Formula  Space group  System  Theory  Result
FeRh3Al4  P4/mmm  -  r2SCAN  mean Bader charge (Fe) -1.59 e; mean Bader charge (Rh) -2.11 e; mean Bader charge (Al) 1.98 e
K2Pb(SO4)2  R-3m  holes  HSE06+SOC  highest power factor over relaxation time (300 K) 18 ×10¹⁰ W/(m K² s); highest power factor over relaxation time (600 K) 26 ×10¹⁰ W/(m K² s); highest power factor over relaxation time (900 K) 28 ×10¹⁰ W/(m K² s)